First-principles data

ordered Cd<sub>0.75</sub>Hg<sub>0.25</sub>O (P2/m)
functional: rVV10
Hg–neighbour distance averaged over the 2 closest atoms: 2.400 Å
Cd–neighbour distance averaged over the 2 closest atoms: 2.386 Å

orthorhombic PdSe<sub>2</sub>, electrons
functional: r2SCAN + spin-orbit coupling
remark: The undoped crystal's own electrons and holes change the coefficient by 10 μV/K or more up to 10²⁰ per cm³ at 300 K, up to 10²⁰ at 600 K and up to 10²⁰ at 900 K, and the second set's often at heavier doping and lower temperature too. Those values hang on the overlap, and on giving electrons and holes the same relaxation time. r2SCAN can close a real gap. HSE06 gives these bands a gap of 0.57 eV
thermopower at 600 K for a doping level of 1e+18 cm⁻³: -39 μV/K
thermopower at 600 K for a doping level of 1e+19 cm⁻³: -48 μV/K
thermopower at 600 K for a doping level of 1e+20 cm⁻³: -109 μV/K
thermopower at 600 K for a doping level of 1e+21 cm⁻³: -79 μV/K

I4/mcm Hf2Si(101) on Pm-3m TmMg(100)
functional: r2SCAN+rVV10
work of separation: 2.73 J/m2
minimum atom–atom distance between film and substrate: 2.77 Å
contact potential: 0.34 eV

ZnInGaO<sub>4</sub> (R3m), Cr at the Ga position
functional: DD-RSH-CAM
(+2/+1) charge transition level above the VBM: 0.38 eV
(+2/+1) charge transition level below the CBM: 4.08 eV
(+1/0) charge transition level above the VBM: 1.71 eV
(+1/0) charge transition level below the CBM: 2.76 eV

SrV<sub>10</sub>O<sub>15</sub> (Cmce)
functional: r2SCAN+U
mean Bader basin volume V<sub>Bader</sub> of Sr: 18.1 Å^3
mean Bader basin volume V<sub>Bader</sub> of V: 8.0 Å^3
mean Bader basin volume V<sub>Bader</sub> of O: 12.0 Å^3

(AsCl3)3(Cl2) (Cm)
functional: r2SCAN+rVV10
energy above the hull (EAH): 46 meV atom⁻¹
atomisation energy per atom: 2.45 eV per atom
ρ: 2.31 g/cm3

NaCaBiF6 (P3)
functional: r2SCAN
electron density-of-states effective mass: 2.1 m0
effective density of states in the conduction band at room temperature: 7.4e+19 per cm³
ΔE to next CB: 0.39 eV
effective mass (holes): 1.9 m0
hole DOS mass m<sub>dh</sub>: 1.8 m0
valence band effective density of states N<sub>v</sub> at room temperature: 5.9e+19 per cm³

SrCoPd (P2<sub>1</sub>/m)
functional: r2SCAN
remark: the magnetic order is undecided
total magnetic moment per atom: 0.64 μ_B/atom